Crystal, Symmetry, System, Functional, Harmonic heat capacity CV at 298 K (r2SCAN) [J/(mol K)], lab value
Cu₃Ni₄Si, "I4/mmm, tetragonal", -, "r²SCAN, harmonic, at constant volume", 182.4, -
Al₂Mg₃Si₃O₁₂ garnet, -, -, "r²SCAN, harmonic, at constant volume", 326, "heat capacity = 325.76 J/(mol K) (pyrope, 298 K)"
MgLi₂H₄, "Pbam, orthorhombic", -, "r²SCAN+rVV10, harmonic, at constant volume", 88.9, -
GaMg₃N, "Pm3̄m, cubic", -, "r²SCAN, harmonic, at constant volume", 107.5, -
Ag2ZnSiO4, Pc, element: Ag, "r²SCAN, harmonic, at constant volume", 152.8, -
W₂Ta₃B₁₂, "Immm, orthorhombic", -, "r²SCAN, harmonic, at constant volume", 264, -
Hf₃Si₂, "P4/mbm, tetragonal", -, "r²SCAN, harmonic, at constant volume", 113.0, -
HfSrP₂, "R3̄m, rhombohedral", -, "r²SCAN, harmonic, at constant volume", 92.0, -
AlCdSbTe, "Pca2₁, orthorhombic", -, "r²SCAN, harmonic, at constant volume", 94.4, -
NiErSi₃, "Cmmm, orthorhombic", -, "r²SCAN, harmonic, at constant volume", 109.0, -
AlW₂B₂, "P4/mbm, tetragonal", -, "r²SCAN, harmonic, at constant volume", 95.0, -
PtTh, "Cmcm, orthorhombic", -, "r²SCAN, harmonic, at constant volume", 49.2, -
ZnBeO2, Pna21, -, "r²SCAN+rVV10, harmonic, at constant volume", 65.2, -
GaCdSbTe, "R3m, rhombohedral", -, "r²SCAN+rVV10, harmonic, at constant volume", 96.4, -
Ta₂Ba₃O₇, "I4/mmm, tetragonal", -, "r²SCAN+rVV10, harmonic, at constant volume", 248, -
chalcopyrite SnBeAs₂, -, -, "r²SCAN+rVV10, harmonic, at constant volume", 86.8, -
Ni₂La₂Si, "Immm, orthorhombic", -, "r²SCAN+rVV10, harmonic, at constant volume", 119.5, -
CdHgMg₂S₄, "I4̄2m, tetragonal", -, "r²SCAN, harmonic, at constant volume", 180.8, -
Ho2Sn2O7, Fd-3m, element: Ho, "r²SCAN, harmonic, at constant volume", 212, -
GaCd₂CuTe₄, "I4̄, tetragonal", -, "r²SCAN, harmonic, at constant volume", 193.6, -
CoMoSi, "Pnma, orthorhombic", -, "r²SCAN, harmonic, at constant volume", 64.2, -
ThPb₅K₃F₁₇, "Pm, monoclinic", element: F, "r²SCAN, harmonic, at constant volume", 601, -
ZnAg₂SiSe₂S₂, "C2, monoclinic", -, "r²SCAN, harmonic, at constant volume", 182.4, -
In₂TlF₇, "C2/m, monoclinic", -, "r²SCAN+rVV10, harmonic, at constant volume", 217, -